Calculated properties

Formula  Symmetry  Functional  Result
V-Cu-Al compound V₂CuAl  No. 11  r²SCAN  magnitude of the Al quadrupole coupling constant 3.82 MHz; highest-frequency Al NQR line 1.05 MHz
ScPtCuAu  I-4m2  r²SCAN  magnitude of the Cu quadrupole coupling constant 21.7 MHz; highest-frequency Cu NQR line 10.9 MHz
barium gold arsenide BaAu₃As  No. 107  r²SCAN  magnitude of the As quadrupole coupling constant 55.2 MHz; highest-frequency As NQR line 27.6 MHz
NaReO₂F₄  No. 113  r²SCAN+rVV10  magnitude of the Re quadrupole coupling constant 1073 MHz; highest-frequency Re NQR line 289 MHz; electric field gradient (EFG) V_zz at oxygen nuclei 7.97 ×10²¹ V/m²; O quadrupolar asymmetry parameter η_Q 0.22; magnitude of the O quadrupole coupling constant 4.93 MHz; highest-frequency O NQR line 1.47 MHz
RbHgClF₂  No. 123  r²SCAN  magnitude of the Cl quadrupole coupling constant 29.6 MHz; highest-frequency Cl NQR line 14.8 MHz; electric field gradient (EFG) V_zz at fluorine nuclei 12.2 ×10²¹ V/m²; F quadrupolar asymmetry parameter η_Q 0.04
Sr2CaAg2  P4/mbm  r²SCAN  magnitude of the Ca quadrupole coupling constant 0.912 MHz; highest-frequency Ca NQR line 0.195 MHz; electric field gradient (EFG) V_zz at silver nuclei 3.75 ×10²¹ V/m²; Ag quadrupolar asymmetry parameter η_Q 0.80
C13H9BrF3N  P21/m  r²SCAN+rVV10  magnitude of the Br quadrupole coupling constant 567 MHz; highest-frequency Br NQR line 285 MHz
La-Co-Al compound LaCoAl₃  No. 62  r²SCAN  magnitude of the Co quadrupole coupling constant 19.9 MHz; highest-frequency Co NQR line 3.87 MHz